{"formula": "Ga2AsP(001) [P-4m2] [zincblende (100)]/NaInS2(10-14) [R-3m] interface", "xc": "r2SCAN+rVV10", "W_sep [J/m²]": 0.832, "shortest interatomic distance across the interface [Å]": 2.54, "interface dipole (ID) [eV]": 1.09}
{"formula": "R-3c IrF3(01-12) on R-3c Al2O3(01-12), fit 2", "xc": "r2SCAN+rVV10", "W_sep [J/m²]": 1.85, "shortest interatomic distance across the interface [Å]": 1.72, "interface dipole (ID) [eV]": 2.52}
{"formula": "cadmium(0001) deposited on silicon carbide (10−10) (4H structure)", "xc": "r2SCAN+rVV10", "remark": "this method failed its lab check", "W_sep [J/m²]": 1.85, "work of adhesion (limited to the metal's work of cohesion) [J/m²]": 0.92, "equilibrium contact angle [°]": 0}
{"formula": "tantalum(110) deposited on TiSi-ended pentatitanium trisilicide (0001) (Mn5Si3 type)", "xc": "r2SCAN+rVV10", "W_sep [J/m²]": 4.24, "work of adhesion (limited to the metal's work of cohesion) [J/m²]": 4.24, "equilibrium contact angle [°]": 61, "metal–substrate distance [Å]": 1.91}
{"formula": "molybdenum diselenide (0001) [P63/mmc]/cesium auride (110) [Pm-3m] interface", "xc": "r2SCAN+rVV10", "W_sep [J/m²]": 0.390, "shortest interatomic distance across the interface [Å]": 3.38, "interface dipole (ID) [eV]": 0.889}
{"formula": "SrSn(010) [Cmcm]/rhodium monotelluride (10-10) [P63/mmc] interface", "xc": "r2SCAN+rVV10", "W_sep [J/m²]": 1.05, "shortest interatomic distance across the interface [Å]": 3.13, "contact potential difference V_CPD [eV]": -2.67}
{"formula": "indium(101) deposited on titanium disilicide (010) (C49 structure)", "xc": "r2SCAN+rVV10", "W_sep [J/m²]": 1.54, "work of adhesion (limited to the metal's work of cohesion) [J/m²]": 1.03, "equilibrium contact angle [°]": 0, "metal–substrate distance [Å]": 2.07}
{"formula": "Zn(0001) on MoN(10−11) (δ-MoN structure)", "xc": "r2SCAN+rVV10", "W_sep [J/m²]": 2.07, "work of adhesion (limited to the metal's work of cohesion) [J/m²]": 1.15, "equilibrium contact angle [°]": 0, "metal–substrate distance [Å]": 2.06}
{"formula": "P4/mbm KAlF4(102) on C2/c BiO2(100)", "xc": "r2SCAN+rVV10", "W_sep [J/m²]": 0.398, "shortest interatomic distance across the interface [Å]": 2.64, "interface dipole (ID) [eV]": 0.124}
{"formula": "R-3 Zn2SiO4(21-31) on P-3m1 Ge2Sb2Te5(0001)", "xc": "r2SCAN+rVV10", "W_sep [J/m²]": 0.453, "shortest interatomic distance across the interface [Å]": 2.66, "interface dipole (ID) [eV]": 1.06}
{"formula": "cadmium sulfide (11-20) [P63mc]/scandium oxide (100) [Ia-3] interface", "xc": "r2SCAN+rVV10", "W_sep [J/m²]": 1.03, "shortest interatomic distance across the interface [Å]": 2.10, "interface dipole (ID) [eV]": 1.61}
{"formula": "gallium arsenide (100) [F-43m]/copper aluminum oxide (01-12) [R-3m] interface, lattice match 2", "xc": "r2SCAN+rVV10", "W_sep [J/m²]": 0.798, "shortest interatomic distance across the interface [Å]": 1.99, "interface dipole (ID) [eV]": 0.648}